DFT results

| formula | symmetry | case | functional | remark | result |
|---|---|---|---|---|---|
| NbNi12Al3 | P4/mmm | - | r²SCAN | - | elastic constant (C11) 300 GPa; elastic constant (C12) 161 GPa; elastic constant (C13) 169 GPa; elastic constant (C33) 284 GPa; elastic constant (C44) 148 GPa; elastic constant (C66) 141 GPa |
| WCrSi4 | C2/m, monoclinic | - | r²SCAN | - | elastic constant (C44) 207 GPa; elastic constant (C55) 203 GPa; elastic constant (C66) 219 GPa; elastic constant (C15) 2.8 GPa; elastic constant (C25) -8.6 GPa; elastic constant (C35) 43.8 GPa |
| Fr2PCl7 | Fm-3m, cubic | - | r²SCAN+rVV10 | - | nearest neighbours (P–Cl) 2.19 Å; nearest neighbours (Cl–Cl) 3.06 Å; nearest neighbours (Fr–Cl) 3.74 Å |
| Cu2HgSiSeS2Te | Cm, monoclinic | - | PBEsol | - | volume 21.6 Å³/atom |
| CaCoGa2 | Cmcm | - | r²SCAN with spin–orbit coupling | - | orbital moments (spins along b, Co) 0.054 μB |
| Nb2Ga5 | P4/mbm | - | r²SCAN | - | electrons per atom (filled shells, Nb 4d) 4.4; band centre from the Fermi level (filled shells, Nb 4d) -2.61 eV; electrons per atom (filled shells, Ga 4s) 1.0; band centre from the Fermi level (filled shells, Ga 4s) -6.86 eV; electrons per atom (filled shells, Ga 4p) 2.0; band centre from the Fermi level (filled shells, Ga 4p) -3.65 eV |
| Zr2Pd3Si4 | Cmce | - | r²SCAN | - | mean interband ε2 from 800 to 2500 nm 32 |
| Lu2CoAl3 | P63/mmc, hexagonal | - | r²SCAN | - | resistivity times mean free path along worst axis 29.4 ×10⁻¹⁶ Ω m² |
| Cd2P3I | C2/c, monoclinic | n-type conduction | HSE06 with spin–orbit coupling | - | highest power factor over relaxation time (with a coefficient of at least 100 microvolt per K, 300 K) 4.4 ×10¹⁰ W/(m K² s); highest power factor over relaxation time (with a coefficient of at least 100 microvolt per K, 600 K) 13 ×10¹⁰ W/(m K² s); highest power factor over relaxation time (with a coefficient of at least 100 microvolt per K, 900 K) 35 ×10¹⁰ W/(m K² s) |
| NaRhS2 | P-3m1, trigonal | (11-20) surface plane, 9.0-Å-thick slab | HSE06 | - | calculated band gap 1.15 eV |
| Pb2CdI6 | P-31m, trigonal | - | r²SCAN+rVV10 | - | electron effective mass 0.65 m_e |
| CaPtSn2 | P21/m, monoclinic | - | r²SCAN | - | mean Bader basin volume (Ca) 15.2 Å³; mean Bader basin volume (Pt) 28.8 Å³; mean Bader basin volume (Sn) 27.4 Å³ |
| MgHfPt2Al2 | P-3m1 | - | r²SCAN | - | colour CIELAB (L*) 76; colour CIELAB (a*) -1; colour CIELAB (b*) 5; colour CIELAB (C*) 5 |
| Cu2InAlSe4 | I-4, tetragonal | (101) surface plane, outermost layer Cu, subsurface Se, from the bulk band edges | HSE06 | - | surface ionization energy 5.79 eV |
| ScCo4Zn8 | I4/mmm, tetragonal | - | r²SCAN | - | reflectance (450 nm) 52 %; reflectance (550 nm) 51 %; reflectance (633 nm) 56 %; reflectance (650 nm) 56 % |
| LiPtH2F8 | P-1, triclinic | - | r²SCAN+rVV10 | - | nearest neighbours (H–F) 0.95 Å; nearest neighbours (Pt–F) 1.87 Å; nearest neighbours (Li–F) 1.93 Å |
| Rb2Ni3Se4 | Fmmm, orthorhombic | - | r²SCAN+rVV10 | - | energy above hull 0.0 meV/atom; cohesive energy 3.77 eV/atom; density 5.10 g/cm³ |
| Al2In2PAsSb2 | Fmm2, orthorhombic | under uniaxial strain of +2% in the [100] direction, other dimensions fixed | HSEsol | - | lowest optical phonon at the zone centre (negative if imaginary) 65.68 cm⁻¹ |
| Ba2Cu2O5 | Pna21, orthorhombic | - | r²SCAN with spin–orbit coupling | The undoped crystal's own electrons and holes change the coefficient by 10 μV/K or more up to 10¹⁹ per cm³ at 900 K, and the second set's often at heavier doping and lower temperature too. Those values, of which some even have their sign reversed, hang on the gap, and on giving electrons and holes the same relaxation time. r2SCAN usually makes a gap too narrow; The holes are so heavy that they may hop rather than move in bands, which the calculation assumes | undoped conductivity over relaxation time (a, 900 K) 0.0072 ×10¹⁸ per Ω m s; undoped conductivity over relaxation time (b, 900 K) 0.0015 ×10¹⁸ per Ω m s |
| Sc2TaRu3 | P4/mmm | - | r²SCAN | - | unscreened plasma energy of free electrons 5.00 eV; least unscreened plasma energy over polarisations 4.36 eV; lowest plasmon 11.76 eV; sunlight absorbed by an opaque piece 46 %; daylight through a 10 nm film 21 %; width of hyperbolic range 0.00 eV |
| HfZr2PtTe8 | P2/m, monoclinic | - | SCAN+rVV10 | - | volume 29.6 Å³/atom |
| WCrIr6 | P-6m2 | - | r²SCAN | - | reflectance (450 nm) 62 %; reflectance (550 nm) 60 %; reflectance (633 nm) 58 %; reflectance (650 nm) 58 % |
| CaNiPt | Imma, orthorhombic | (101) surface plane, outermost layer Ca, subsurface NiPt2 | r²SCAN | - | work function 2.09 eV |
| Cu7Ga | Fm-3m, cubic | - | PBEsol | - | volume 11.7 Å³/atom |